With PBEsol, we obtain for Cd3ZnTe3S (Pmm2) a unit cell volume of 238.6 Å³ and a number of atoms in the cell of 8.

Calculations on CaZrV<sub>2</sub>O<sub>8</sub> (I-4m2) with HSE06 yield a unit cell volume of 300.5 Å³, a number of formula units Z of 2 and a volume per atom of 12.52 Å³.

Calculations on KNa<sub>3</sub>Se<sub>2</sub> (C2/m) with PBE yield a unit cell volume of 724.4 Å³, a number of formula units Z of 4 and a volume per atom of 30.18 Å³.

Calculations on rhombohedral silver beryllium aluminum sulfide (AgBe2AlS4) (R3m) with r2SCAN yield a unit cell volume (hexagonal axes, Z = 3) of 395.3 Å³ and a volume per atom of 16.47 Å³.

Calculations on Y<sub>2</sub>IrGa<sub>3</sub> (Cm) with r2SCAN yield a unit cell volume (Z = 2) of 236.6 Å³.

Calculations on lanthanum gadolinium oxide (LaGdO<sub>3</sub>) (R3c) with r2SCAN yield a unit cell volume (hexagonal axes, 30 atoms) of 487.8 Å³.

With PET-OMat-S (machine-learned potential), we obtain for Au2GaSn2 (Cmc21) a unit cell volume (20 atoms) of 498.2 Å³.

Calculations on TaSiGe<sub>2</sub> (R-3m) with PET-MAD-S 1.6 (machine-learned potential) (remark: doubtful: it relaxed to a cell whose proportions differ from the given one's by over 8%) yield a unit cell volume (hexagonal axes) of 198.8 Å³ and a number of atoms in the cell of 12.